DFT results

With r2SCAN with HSE06 band edges, we obtain for a Sc vacancy in ordered Sc<sub>0.5</sub>Al<sub>0.5</sub>N [Pmc2<sub>1</sub>] an emission width at 300 K (electron capture at charge -2) of 0.46 eV.

With r2SCAN with HSE06 band edges, we obtain for K incorporated on the Ba sublattice in barium aluminum borate difluoride [P-62c] (remark: further charges may be stable) an emission width at 300 K (electron capture at charge 0) of 0.92 eV.

Calculations on Cr on Mg's site in BaMgAsF [P4/nmm] with r2SCAN with HSE06 band edges yield an emission width at 300 K (hole capture at charge -1) of 0.39 eV.

With HSE06, we obtain for Al vacancy in α-AlF3 [R-3c] (remark: further charges may be stable) an emission width at 300 K (electron capture at charge -2) of 1.07 eV.

With r2SCAN with HSE06 band edges, we obtain for Sn incorporated on the Bi sublattice in Bi<sub>3</sub>TeO<sub>9</sub>B [P6<sub>3</sub>] an emission width at 300 K (hole capture at charge -1) of 0.63 eV.

Calculations on a W vacancy in WMg<sub>3</sub>N<sub>4</sub> [Pmn2<sub>1</sub>] with r2SCAN with HSE06 band edges (remark: further charges may be stable) yield an emission width at 300 K (hole capture at charge 0) of 0.50 eV.

Calculations on W incorporated on the Ta sublattice in Ta<sub>3</sub>Ba<sub>2</sub>CsO<sub>10</sub> [P4/mmm] (site 2h at 0.5 0.5 0.21) with r2SCAN with HSE06 band edges (remark: further charges may be stable) yield an emission width at 300 K (hole capture at charge 0) of 0.70 eV.

Calculations on a Na-on-Er antisite in ErNaO<sub>2</sub> [C2/c] (site 4e at 0 0.31 0.25) with r2SCAN with HSE06 band edges (remark: further charges may be stable) yield an emission width at 300 K (electron capture at charge -1) of 0.65 eV.

With r2SCAN with HSE06 band edges, we obtain for Zn vacancy in Zn5SeS4 [I-4m2] (site 4e at 0 0 0.2) (remark: further charges may be stable) an emission width at 300 K (electron capture at charge -1) of 0.33 eV.

With r2SCAN with HSE06 band edges, we obtain for an O vacancy in forsterite (dimagnesium silicate) (site 8d at 0.16 0.53 0.28) (remark: further charges may be stable) an emission width at 300 K (electron capture at charge +1) of 0.81 eV.

With r2SCAN+rVV10 with HSE06 band edges, we obtain for F incorporated on the Se sublattice in gamma-Sr<sub>2</sub>GeSe<sub>4</sub> (site 4b at 0.25 0.08 0.81) (remark: further charges may be stable) an emission width at 300 K (hole capture at charge -1) of 0.48 eV.

With r2SCAN with HSE06 band edges, we obtain for N incorporated on the O sublattice in WLa<sub>6</sub>O<sub>12</sub> [R-3] (site 18f at 0.04 0.86 0.89) an emission width at 300 K (electron capture at charge 0) of 0.74 eV.

With HSE06, we obtain for N on O's site in YScO3 [Ibca] (site 16f at 0.12 0.11 0.16) an emission width at 300 K (electron capture at charge 0) of 0.67 eV.

With r2SCAN with HSE06 band edges, we obtain for N on O's site in CaAl2SiO6 [Cc] (site 4a at 0.4 0.09 0.63) (remark: further charges may be stable) an emission width at 300 K (electron capture at charge 0) of 0.84 eV.

With r2SCAN with HSE06 band edges, we obtain for N on S's site in Ag2InGaS4 [I-4] an emission width at 300 K (electron capture at charge 0) of 0.25 eV.

Calculations on interstitial H in RbZnBe3F9 [P-6c2] with r2SCAN with HSE06 band edges (remark: further charges may be stable) yield an emission width at 300 K (hole capture at charge -1) of 1.21 eV.